| crystal | space group | functional | result |
|---|---|---|---|
| NaBa3MoO6 | C2/c, No. 15 | r2SCAN+U | electrons per atom (filled shells, Ba 5p) 5.8; band centre from the valence band top (filled shells, Ba 5p) -12.23 eV; electrons per atom (filled shells, Mo 4d) 3.5; band centre from the valence band top (filled shells, Mo 4d) -4.61 eV; electrons per atom (filled shells, O 2p) 5.1; band centre from the valence band top (filled shells, O 2p) -3.06 eV |
| La8In2Al | C2/m, No. 12 | DFT (r2SCAN) | electrons per atom (filled shells, La 5d) 2.2; band centre from the Fermi level (filled shells, La 5d) -1.16 eV; electrons per atom (filled shells, La 4f) 0.1; band centre from the Fermi level (filled shells, La 4f) -0.80 eV; electrons per atom (filled shells, In 5s) 1.1; band centre from the Fermi level (filled shells, In 5s) -5.38 eV |
| K4BeP2 | R-3m | r2SCAN+rVV10 | electrons per atom (filled shells, K 3p) 6.0; band centre from the valence band top (filled shells, K 3p) -14.27 eV; electrons per atom (filled shells, P 3p) 4.5; band centre from the valence band top (filled shells, P 3p) -0.87 eV |
| Pt8Au | Immm, No. 71 | DFT (r2SCAN) | electrons per atom (filled shells, Pt 5d) 8.9; band centre from the Fermi level (filled shells, Pt 5d) -3.26 eV; electrons per atom (filled shells, Au 5d) 9.7; band centre from the Fermi level (filled shells, Au 5d) -4.42 eV |